r2SCAN with HSE06 band edges predicts that a vanadium atom occupying a tantalum lattice site in M-type LuO4Ta (#15) (remark: further charges may be stable) has an emission FWHM at room temperature for hole capture in charge state -1 of 0.67 eV. r2SCAN meta-GGA gives Zr3AgO (Pm-3m) a volume per atom of 17.6 A^3/atom. r2SCAN meta-GGA gives AlNiSiY2 (#44) a magnetic polarization J of 0.048 T and a P(EF) of 48 %. r2SCAN meta-GGA predicts that PSb3Sn2Zn2(110) (#5) (remark: may be polar) has a surface energy σ of 0.59 J m⁻². r2SCAN+U gives InV2O6 (C2) an E above hull of 57 meV per atom and a ρ_calc of 5.35 g/cc. r2SCAN meta-GGA predicts that LaPdZnGe2 (I-4m2) has a ⟨q_Bader⟩(La) of 1.52 e, a ⟨q_Bader⟩(Pd) of -0.68 e, a ⟨q_Bader⟩(Zn) of 0.22 e and a ⟨q_Bader⟩(Ge) of -0.53 e. r2SCAN+U gives F7RbVZr (#63) a paramagnetic Curie–Weiss temperature of -5.5 K. r2SCAN meta-GGA gives Cu3Sr (#59) an average Bader volume of Sr of 21.1 Å³ and an average Bader volume of Cu of 19.1 Å³. r2SCAN meta-GGA predicts that AgGa4Rh5 (#123) has an Ag-site Vzz of 1.39 ×10²¹ V/m² and an electric field gradient asymmetry η at the silver nucleus of 0.00. r2SCAN+rVV10 predicts that C6H2NF5 (Cc) has a calculated nonpolar reference bandgap of 2.72 eV. r2SCAN meta-GGA predicts that CrFe4Ta5 (#123) has a PDOS(EF) of tantalum 5d orbitals per eV per atom of Ta of 0.49, a PDOS(EF) of chromium 3d orbitals per eV per atom of Cr of 0.74 and a PDOS(EF) of iron 3d orbitals per eV per atom of Fe of 0.44. r2SCAN shifted to the HSE06 gap gives CsNpO5Rb2 (#71) a refractive index na at 589 nm of 1.90, a RI at 589 nm (along b) of 1.90 and a refractive index nc at 589 nm of 1.91.